CaGe$_{2}$Cl$_{4}$ in P$\bar{3}$m1 was studied in HSEsol, where its conventional cell volume equals 207.3 Å³ and its number of formula units Z equals 1.
Na$_{2}$Ge$_{3}$P$_{3}$ in C2/m was studied in r2SCAN, where its conventional cell volume equals 720.6 Å³ and its number of atoms in the cell equals 32.
Within r2SCAN+rVV10, RhInSb$_{2}$ in Cmce is found to have a conventional cell volume of 700.2 Å³ and a number of atoms in the cell of 32.
CaLaCo$_{3}$O$_{7}$ in P2$_{1}$ was studied in PBE+U, where its conventional cell volume equals 333.8 Å³ and its number of atoms in the cell equals 24.
CoSnO3 in R-3 was studied in r2SCAN, where its conventional cell volume (hexagonal axes) equals 341.2 Å³ and its number of atoms in the cell equals 30.
Within PET-OMAD-S (machine-learned potential), In$_{2}$NSb in P$\bar{4}$m2 is found to have a conventional cell volume of 94.50 Å³ and a number of formula units Z of 1.
Within EAM (force field), FePtNi in P3m1 is found to have a conventional cell volume of 36.41 Å³ and a number of atoms in the cell of 3.
MgZn5Te6 in Cm was studied in MACE-MPA-0 (machine-learned potential), where its conventional cell volume equals 737.2 Å³ and its number of atoms in the cell equals 24.
Within r2SCAN, NdPO$_{4}$ in P2$_{1}$/c is found to have a conventional cell volume of 294.7 Å³, a number of formula units Z of 4 and a volume per atom of 12.28 Å³.
rutile NbO$_{2}$ was studied in PBE, where its conventional cell volume (6 atoms) equals 71.89 Å³.
CsF$_{3}$ in R$\bar{3}$m was studied in r2SCAN+rVV10, where its conventional cell volume (hexagonal axes) equals 222.0 Å³ and its number of formula units Z equals 3.
Within MACE-MPA-0 (machine-learned potential), RuIr$_{2}$Co in P4/mmm is found to have a conventional cell volume of 54.42 Å³ and a number of formula units Z of 1.